Computed values

With PBEsol+DMFT, we obtain for Nb replacing Ti in TiRh$_{3}$In$_{2}$ in P4/mmm, tetragonal (sublattice concentration 1/4) a largest persistent d-electron local moment in the paramagnet of 0.114 μB and a highest instantaneous on-site magnetic moment of the d electrons of 1.675 μB.
With PBEsol+DMFT, we obtain for β-dichromium nitride (at p = 4 GPa) a largest persistent d-electron local moment in the paramagnet of 0.471 μB, a highest instantaneous on-site magnetic moment of the d electrons of 2.059 μB and a quasiparticle mass enhancement of 1.544.
Calculations on Rh$_{2}$PtSn in P4/mmm, tetragonal with PBEsol+DMFT yield a largest persistent d-electron local moment in the paramagnet of 0.086 μB, a highest instantaneous on-site magnetic moment of the d electrons of 1.219 μB and a quasiparticle mass enhancement of 1.122.
With PBEsol+DMFT, we obtain for H6VO3F3 in R3m (at 1.5 GPa) a largest persistent d-electron local moment in the paramagnet of 1.977 μB and a highest instantaneous on-site magnetic moment of the d electrons of 2.127 μB.